Within r2SCAN+rVV10 with HSE06 band edges, Mg_In in InGaAlSb3 (No. 44) (in the growth environment that most promotes this defect) is found to have a defect formation enthalpy with the Fermi energy at midgap of 0.21 eV.
Sn_i in BaSnS3 (No. 62) (in the growth environment that most promotes this defect) was studied in r2SCAN+rVV10 with HSE06 band edges (remark: further charges may be stable), where its defect formation enthalpy with the Fermi energy at midgap equals 1.66 eV.
V_P in ordered InAs0.25P0.75 (No. 215) (in the growth environment that most promotes this defect) was studied in r2SCAN+rVV10 with HSE06 band edges, where its defect formation enthalpy with the Fermi energy at midgap equals 1.87 eV.
O vacancy in α-TeO2 (P41212) (in the growth that favours it most) was studied in r2SCAN with HSE06 band edges (remark: further charges may be stable), where its defect formation enthalpy with the Fermi energy at midgap equals 1.12 eV.
Interstitial H in HfSnS3 (Pnma) (in the growth that favours it most) was studied in r2SCAN+rVV10 with HSE06 band edges, where its defect formation enthalpy with the Fermi energy at midgap equals 1.21 eV.
K_Ba in BaSb2B2O7 (No. 155) (in the growth environment that most promotes this defect) was studied in r2SCAN with HSE06 band edges (remark: further charges may be stable), where its defect formation enthalpy with the Fermi energy at midgap equals 1.35 eV.
Within r2SCAN+rVV10 with HSE06 band edges, interstitial Te in BaTe (P63/mmc) (in the growth that favours it most) is found to have a defect formation enthalpy with the Fermi energy at midgap of 0.38 eV.
Within r2SCAN with HSE06 band edges, Ce_Si in zinc blende Ge0.5Si0.5 (in the growth environment that most promotes this defect) is found to have a defect formation enthalpy with the Fermi energy at midgap of 3.82 eV.
Within r2SCAN with HSE06 band edges, N_O in cristobalite-type BAsO4 (No. 82) (in the growth environment that most promotes this defect) (remark: further charges may be stable) is found to have a defect formation enthalpy with the Fermi energy at midgap of 4.12 eV.
Within r2SCAN with HSE06 band edges, Mg_Sn in Ag2MgSnS4 (No. 111) (in the growth environment that most promotes this defect) (remark: further charges may be stable) is found to have a defect formation enthalpy with the Fermi energy at midgap of 1.47 eV.
Sn_Sb in RhSbS3 (No. 62) (in the growth environment that most promotes this defect) was studied in r2SCAN with HSE06 band edges (remark: further charges may be stable), where its defect formation enthalpy with the Fermi energy at midgap equals 0.27 eV.
Within r2SCAN with HSE06 band edges, interstitial H in Li2PdO2 (Immm) (in the growth that favours it most) is found to have a defect formation enthalpy with the Fermi energy at midgap of 1.97 eV.
Within r2SCAN with HSE06 band edges, N on O's site in Al2GeO4F2 (Pnma) (site 4c at 0.25 0.25 0.96, in the growth that favours it most) (remark: further charges may be stable) is found to have a defect formation enthalpy with the Fermi energy at midgap of 2.87 eV.
Li_Zn in ordered Cd0.5Zn0.5Te (No. 8) (Wyckoff 2a (0.49, 0, 0.49), at the chemical potential limit that most favors the defect) was studied in r2SCAN+rVV10 with HSE06 band edges, where its defect formation enthalpy with the Fermi energy at midgap equals -0.15 eV.
C_In in MgZrIrIn (No. 216) (in the growth environment that most promotes this defect) was studied in r2SCAN with HSE06 band edges, where its defect formation enthalpy with the Fermi energy at midgap equals 3.29 eV.
Within r2SCAN+rVV10 with HSE06 band edges, In_Cd in ordered Mg0.25Cd0.75S (No. 215) (in the growth environment that most promotes this defect) is found to have a defect formation enthalpy with the Fermi energy at midgap of -0.48 eV.
Within r2SCAN with HSE06 band edges, Mg_Zn in β-Zn2P2O7 (in the growth environment that most promotes this defect) is found to have a defect formation enthalpy with the Fermi energy at midgap of 0.01 eV.
Within r2SCAN+rVV10 with HSE06 band edges, F_Te in wurtzite MgTe (No. 186) (in the growth environment that most promotes this defect) (remark: further charges may be stable) is found to have a defect formation enthalpy with the Fermi energy at midgap of 1.45 eV.
P_As in BaGa2As2 (No. 14) (site 4e, (x, y, z) = (0.29, 0.11, 0.97), μ limit with the lowest defect E_form) was studied in r2SCAN+rVV10 with HSE06 band edges, where its defect formation enthalpy with the Fermi energy at midgap equals 0.04 eV.
Y_Co in YCo3O6 (No. 12) (4h position, fractional coordinates 0, 0.17, 0.5, at the chemical potentials of the compound's decomposition products) was studied in r2SCAN with HSE06 band edges (remark: further charges may be stable), where its defect formation enthalpy with the Fermi energy at midgap equals 2.84 eV.
Within r2SCAN with HSE06 band edges, V_N in ordered Ga0.75Al0.25N (No. 6) (Wyckoff 1a (0.88, 0, 0.67), at the chemical potential limit that most favors the defect) (remark: further charges may be stable) is found to have a defect formation enthalpy with the Fermi energy at midgap of 1.44 eV.
Within r2SCAN+rVV10 with HSE06 band edges, Te_S in Sc2TeS2 (No. 71) (in the growth environment that most promotes this defect) is found to have a defect formation enthalpy with the Fermi energy at midgap of 0.40 eV.
Dy_Na in moskvinite KNa2YSi6O15 (in the growth environment that most promotes this defect) was studied in r2SCAN with HSE06 band edges (remark: further charges may be stable), where its defect formation enthalpy with the Fermi energy at midgap equals -0.83 eV.
Within r2SCAN with HSE06 band edges, scandium-site samarium in pretulite (scandium phosphate) (in the growth limit that most favours this defect) is found to have a defect formation enthalpy with the Fermi energy at midgap of 0.79 eV.